Simulation summary

According to PBEsol, InGa5Al4Sb10 (space group Pm, No. 6) has a unit-cell volume (20 atoms) of 588.6 Å³.
At the r2SCAN level, La6AlSn (space group P4/mmm, No. 123) shows a unit cell volume (Z = 1) of 253.6 Å³ and a volume per atom of 31.70 Å³.
According to PET-OMat-S (machine-learned potential), Ga7NSb6 (space group R3m, No. 160) has a unit cell volume (hexagonal axes, Z = 3) of 1155 Å³ and a volume per atom of 27.51 Å³.
At the r2SCAN level, NaSc3Ga4Zr2N10 (space group R3m, No. 160) shows a cell volume (hexagonal axes) of 714.0 Å³, a number of atoms in the cell of 60 and a volume per atom of 11.90 Å³.
According to PBE+U, DyTlVO4 (space group P4/nmm, No. 129) has a unit cell volume of 209.6 Å³ and a number of formula units Z of 2.
At the PBE0 level, fluorite-type lutetium dihydride (space group Fm-3m, No. 225) shows a volume of the unit cell (12 atoms) of 126.8 Å³.
According to r2SCAN, trititanium tetranitride (space group C2/m, No. 12) has a cell volume (14 atoms) of 148.7 Å³.
According to r2SCAN, KNaHfO3 (space group C2/c, No. 15) has a unit cell volume of 382.8 Å³ and a number of formula units Z of 4.